Simulation summary

## tetragonal ordered Mg0.25Zn0.75Te (I-42m)
r²SCAN results
volume per atom: 29.8 Å³/atom

## CaAl2Ge2O8 (P-3), at 600 K
r²SCAN results
phonon frequency below which 50% of the heat is carried for a grain size of 100 nm: 75 cm-1
phonon frequency below which 90% of the heat is carried for a grain size of 100 nm: 300 cm-1

## tetragonal Ti2CrPt9 (P4/mmm), point defect W_Cr, 1 out of 4
r2SCAN+rVV10 results
remark: doubtful
M_tot per cell: 11.59 Bohr magnetons

## LN-type zinc metastannate, point defect Pm_Zn
r2SCAN with HSE06 band edges results
remark: 4f levels left out
(0/+1) donor level above the valence band: 3.13 eV
(0/+1) donor level below the conduction band: 0.01 eV